Simulation summary

* CaBa (P4/nmm): HSE12s N(E) within ~0.2 eV of EF 0.861 states/eV per atom, avg. Fermi velocity vF 2.637 10⁵ m/s
* Rh₅Mg (P6̄2m), at the lattice parameters of MgCu₅: HSEsol N(E) within ~0.2 eV of EF 0.453 states/eV per atom
* Fe₂Si (P6̄2m), P = 6 GPa: DFT-r2SCAN N(E) within ~0.2 eV of EF 0.519 states/eV per atom, spin polarization near the Fermi level -63.12 %, highest spin magnetic moment among all atomic sites 2.515 Bohr magnetons
* Ni₃Ir₅ (I4̄m2), under biaxial strain of -2.4% in the (001) plane: DFT-r2SCAN N(E) within ~0.2 eV of EF 1.404 states/eV per atom, strain energy 22.11 meV atom⁻¹, half-trace of the in-plane stress tensor (compression negative) -12.07 GPa
* γ-AlTi, +4.5% [110]/[001] shear strain: BLYP N(E) within ~0.2 eV of EF 0.930 states/eV per atom, avg. Fermi velocity vF 3.575 10⁵ m/s, strain energy 10.19 meV atom⁻¹, τ 4.280 GPa
* Hf4Mn (I4/m): DFT-PBEsol N(E) within ~0.2 eV of EF 0.950 states/eV per atom
* Zn₂Cd₂LaBa (P3̄m1), at the lattice parameters of BaLaAu₂Zn₂: DFT-HSE06 N(E) within ~0.2 eV of EF 0.866 states/eV per atom
* NiRuHfSi₂ (I4̄m2): DFT-r2SCAN N(E) within ~0.2 eV of EF 0.421 states/eV per atom
* Co3PtMn4 (Im-3m): MS0 N(E) within ~0.2 eV of EF 0.632 states/eV per atom, spin polarization near the Fermi level 77.65 %, highest spin magnetic moment among all atomic sites 3.281 Bohr magnetons
* Al₃RhZr₃Ge₂ (P6̄2m): mBEEF N(E) within ~0.2 eV of EF 0.658 states/eV per atom
* Zr₃Se₂ (I4/mmm), P = 1.5 GPa: MS-PBEl N(E) within ~0.2 eV of EF 0.370 states/eV per atom
* AuPtCa₂(010) surface (P2₁/m), 6.6 Å thick film: DFT-PBEsol N(E) within ~0.2 eV of EF 0.480 states/eV per atom